Calculated properties

With r2SCAN with HSE06's shift, we obtain for amorphous Si37B35H28 at 2.081 g/cm³ (remark: a learned potential made the glass; this method failed a lab check: refractive index) a refractive index at 633 nm of 3.432. Calculations on ZnO-In2O3 glass (molar ratio 83.7:16.3) with r2SCAN with HSE06's shift (remark: a learned potential made the glass) yield a refractive index at 633 nm of 2.167. Calculations on B28C35H37 glass (ρ = 2.288 g/cm³) with r2SCAN with HSE06's shift (remark: a learned potential made the glass; this method failed a lab check: refractive index) yield a refractive index at 633 nm of 2.731. With r2SCAN with HSE06's shift, we obtain for Ga2O3-In2O3 glass (molar ratio 95:5) (remark: a learned potential made the glass) a refractive index at 633 nm of 1.907. Calculations on amorphous Si38N29H20C13 at 2.526 g/cm³ with r2SCAN with HSE06's shift (remark: a learned potential made the glass; this method failed a lab check: refractive index) yield a refractive index at 633 nm of 2.172. With r2SCAN with HSE06's shift, we obtain for Si65N11O10H14 glass (at.%, ρ = 2.040 g/cm³) (remark: a learned potential made the glass; this method failed a lab check: refractive index) a refractive index at 633 nm of 3.172. Calculations on amorphous Si56Mg39Ti5 oxide with r2SCAN with HSE06's shift (remark: a learned potential made the glass) yield a refractive index at 633 nm of 1.619. With r2SCAN with HSE06's shift, we obtain for amorphous Ga40Sn40In20 oxide (remark: a learned potential made the glass) a refractive index at 633 nm of 2.023. With r2SCAN with HSE06's shift, we obtain for B49C23H28 glass (ρ = 1.775 g/cm³) (remark: a learned potential made the glass; this method failed a lab check: refractive index) a refractive index at 633 nm of 2.712. Calculations on amorphous Zn76Ga24 oxide with r2SCAN with HSE06's shift (remark: a learned potential made the glass) yield a refractive index at 633 nm of 2.002. With r2SCAN with HSE06's shift, we obtain for amorphous Zn79Al21 oxide (remark: a learned potential made the glass) a refractive index at 633 nm of 1.930. Calculations on amorphous Zn39In37Hf24 oxide with r2SCAN with HSE06's shift (remark: a learned potential made the glass) yield a refractive index at 633 nm of 2.071.